Simulation summary

VW2 (#164); optB88-vdW; unit cell volume (3 atoms): 45.90 Å³; volume per atom: 15.30 Å³
PbAs2S4 (#1); PBE; unit cell volume (7 atoms): 211.5 Å³
Ra2YWO6 (#166); r2SCAN+U; unit cell volume (hexagonal axes, Z = 3): 461.1 Å³
Sc3FeAl3Ge2 (#189); r2SCAN; unit cell volume (9 atoms): 153.0 Å³
HfZrIr2Co2Cd2 (#115); r2SCAN; unit cell volume (8 atoms): 127.4 Å³
BaCaMgWN4 (#82); r2SCAN; unit cell volume: 253.9 Å³; number of formula units Z: 2
ZnScGaO4 (#160); r2SCAN+rVV10; unit cell volume (hexagonal axes, 21 atoms): 234.8 Å³
HgCd3STe3 (#160); PBEsol; unit cell volume (hexagonal axes): 762.1 Å³; number of formula units Z: 3
Ra3SiO5 (#140); r2SCAN; unit cell volume: 651.6 Å³; number of formula units Z: 4
Ge5Sn (#164); r2SCAN+rVV10; unit cell volume (12 atoms): 294.3 Å³
V3Ni9Cu3Zn (#11); r2SCAN; unit cell volume: 355.5 Å³; number of formula units Z: 2
InGaP2 (#156); LDA; unit cell volume: 88.65 Å³; number of atoms in the cell: 4